DFT results

r²SCAN gives Ca2GeSi in P21/m a reflectance (450 nm) of 43 %, a reflectance (550 nm) of 41 %, a reflectance (633 nm) of 34 % and a reflectance (650 nm) of 33 %.
r2SCAN+rVV10 predicts that Laves phase CsBi2 has a reflectance (450 nm) of 62 %, a reflectance (550 nm) of 80 %, a reflectance (633 nm) of 88 % and a reflectance (650 nm) of 88 %.
r²SCAN predicts that Sc5MgRh6 in Immm has a reflectance (450 nm) of 32 %, a reflectance (550 nm) of 48 %, a reflectance (633 nm) of 60 % and a reflectance (650 nm) of 62 %.
r²SCAN predicts that MgPt12B4 in Im-3 has a reflectance (450 nm) of 45 %, a reflectance (550 nm) of 59 %, a reflectance (633 nm) of 62 % and a reflectance (650 nm) of 63 %.
r²SCAN predicts that LaYIr2P2O2 in P4mm has a reflectance (450 nm) of 39 %, a reflectance (550 nm) of 33 %, a reflectance (633 nm) of 30 % and a reflectance (650 nm) of 31 %.
r²SCAN predicts that Fe2CoSi in Immm has a reflectance (450 nm) of 48 %, a reflectance (550 nm) of 51 %, a reflectance (633 nm) of 51 % and a reflectance (650 nm) of 52 %.
r²SCAN gives TiTa5W6 in Immm a reflectance (450 nm) of 48 %, a reflectance (550 nm) of 46 %, a reflectance (633 nm) of 51 % and a reflectance (650 nm) of 53 %.
r2SCAN+rVV10 gives Sr3Pd2Sb4 in C2/m a reflectance (450 nm) of 42 %, a reflectance (550 nm) of 41 %, a reflectance (633 nm) of 46 % and a reflectance (650 nm) of 47 %.
r²SCAN predicts that Hf2Pt in I4/mmm has a reflectance (450 nm) of 51 %, a reflectance (550 nm) of 56 %, a reflectance (633 nm) of 58 % and a reflectance (650 nm) of 57 %.
r²SCAN predicts that Mg3Pd2 in R-3 has a reflectance (450 nm) of 61 %, a reflectance (550 nm) of 72 %, a reflectance (633 nm) of 75 % and a reflectance (650 nm) of 76 %.
r²SCAN gives VFeIrZn in F-43m a reflectance (450 nm) of 58 %, a reflectance (550 nm) of 58 %, a reflectance (633 nm) of 58 % and a reflectance (650 nm) of 58 %.
r²SCAN gives VCuAl2 in P4/mmm a reflectance (450 nm) of 48 %, a reflectance (550 nm) of 47 %, a reflectance (633 nm) of 48 % and a reflectance (650 nm) of 48 %.
r²SCAN predicts that Pt3As2 in C2/c has a reflectance (450 nm) of 55 %, a reflectance (550 nm) of 55 %, a reflectance (633 nm) of 58 % and a reflectance (650 nm) of 59 %.
r²SCAN predicts that MoRhIr2 in Amm2 has a reflectance (450 nm) of 66 %, a reflectance (550 nm) of 64 %, a reflectance (633 nm) of 63 % and a reflectance (650 nm) of 62 %.
r²SCAN predicts that Nb4AlSnC2 in P-6m2 has a reflectance (450 nm) of 48 %, a reflectance (550 nm) of 46 %, a reflectance (633 nm) of 46 % and a reflectance (650 nm) of 46 %.
r²SCAN predicts that LaSc4In5 in P4/mmm has a reflectance (450 nm) of 55 %, a reflectance (550 nm) of 53 %, a reflectance (633 nm) of 58 % and a reflectance (650 nm) of 57 %.
r2SCAN+rVV10 predicts that La4Ni4Bi3Sb5 in P-4m2 has a reflectance (450 nm) of 41 %, a reflectance (550 nm) of 51 %, a reflectance (633 nm) of 44 % and a reflectance (650 nm) of 44 %.
r²SCAN predicts that EuNiAl4Si2 in P4/mmm has a reflectance (450 nm) of 53 %, a reflectance (550 nm) of 52 %, a reflectance (633 nm) of 51 % and a reflectance (650 nm) of 51 %.
r²SCAN gives Li2Mg2NiRhIn2 in P-4m2 a reflectance (450 nm) of 44 %, a reflectance (550 nm) of 56 %, a reflectance (633 nm) of 64 % and a reflectance (650 nm) of 65 %.
r²SCAN predicts that LaRh4B4 in P42/n has a reflectance (450 nm) of 48 %, a reflectance (550 nm) of 48 %, a reflectance (633 nm) of 52 % and a reflectance (650 nm) of 51 %.
r²SCAN predicts that Sr2PdAuGa4 in Amm2 has a reflectance (450 nm) of 50 %, a reflectance (550 nm) of 45 %, a reflectance (633 nm) of 57 % and a reflectance (650 nm) of 60 %.
r²SCAN gives Hf2MoIr in P4/mmm a reflectance (450 nm) of 53 %, a reflectance (550 nm) of 49 %, a reflectance (633 nm) of 52 % and a reflectance (650 nm) of 52 %.
r2SCAN+rVV10 predicts that Ag3SF6 in Cmc21 has a reflectance (450 nm) of 21 %, a reflectance (550 nm) of 17 %, a reflectance (633 nm) of 14 % and a reflectance (650 nm) of 13 %.
r²SCAN predicts that La4Zn3Sn in R-3m has a reflectance (450 nm) of 57 %, a reflectance (550 nm) of 57 %, a reflectance (633 nm) of 57 % and a reflectance (650 nm) of 57 %.
r²SCAN gives Mg2ZrPt9 in P4/mmm a reflectance (450 nm) of 69 %, a reflectance (550 nm) of 61 %, a reflectance (633 nm) of 56 % and a reflectance (650 nm) of 55 %.
r²SCAN predicts that MgZr5In6 in C2/m has a reflectance (450 nm) of 48 %, a reflectance (550 nm) of 49 %, a reflectance (633 nm) of 51 % and a reflectance (650 nm) of 51 %.
r²SCAN gives Mg3ZrRh3 in Cmmm a reflectance (450 nm) of 48 %, a reflectance (550 nm) of 51 %, a reflectance (633 nm) of 54 % and a reflectance (650 nm) of 55 %.
r²SCAN gives Ca2MgGa4Al3 in P-4m2 a reflectance (450 nm) of 60 %, a reflectance (550 nm) of 63 %, a reflectance (633 nm) of 55 % and a reflectance (650 nm) of 53 %.
r²SCAN predicts that Ti2MnIr2CuAl2 in P-4m2 has a reflectance (450 nm) of 53 %, a reflectance (550 nm) of 53 %, a reflectance (633 nm) of 50 % and a reflectance (650 nm) of 50 %.
r²SCAN predicts that Y2Pt4CuAl3 in P-4m2 has a reflectance (450 nm) of 46 %, a reflectance (550 nm) of 54 %, a reflectance (633 nm) of 63 % and a reflectance (650 nm) of 64 %.
r²SCAN gives La2Ga6Sn in P-3m1 a reflectance (450 nm) of 61 %, a reflectance (550 nm) of 66 %, a reflectance (633 nm) of 68 % and a reflectance (650 nm) of 68 %.
r²SCAN gives Zr3Si in Pnma a reflectance (450 nm) of 50 %, a reflectance (550 nm) of 53 %, a reflectance (633 nm) of 54 % and a reflectance (650 nm) of 54 %.